DFT results

HSE06 gives Ni₄Cu₃CaO₁₂ (space group No. 204) a calculated energy gap for one spin direction of 2.58 eV.
HSE06 gives Pa2PuO6 (space group P-3m1) a calculated energy gap for one spin direction of 5.46 eV.